{"compound": "chalcopyrite-type zinc germanium diphosphide", "system": "point defect O_P", "method": "r²SCAN with HSE06 band edges", "transition level ε(1+/0) measured from the VBM [eV]": 0.79, "transition level ε(1+/0) measured down from the CBM [eV]": 1.10, "transition level ε(0/1−) measured from the VBM [eV]": 0.93, "transition level ε(0/1−) measured down from the CBM [eV]": 0.96}
{"compound": "MoVRuC", "space_group": "P-3m1", "method": "MACE-MPA-0 (machine-learned potential)", "elastic stiffness c44 [GPa]": 59.37, "polycrystalline Poisson's ratio ν (Hill average)": 0.335, "vL (polycrystal) [km s⁻¹]": 5.811, "aggregate shear-wave velocity VS [km s⁻¹]": 2.897, "Debye temperature ΘD from the average sound velocity [K]": 420.1}
{"compound": "hexagonal Mo₄GaAlC₂", "space_group": "P6̄m2", "method": "r2SCAN", "shear modulus G [GPa]": 114, "elastic modulus [GPa]": 289, "ν": 0.26, "density ρ [g/cm³]": 7.92, "hydrostatic bulk modulus [GPa]": 201, "A^U": 0.34}
{"compound": "orthorhombic LiCe₂GaS₅", "space_group": "Cmc2₁", "method": "r2SCAN", "average electron effective mass [mₑ]": 0.96}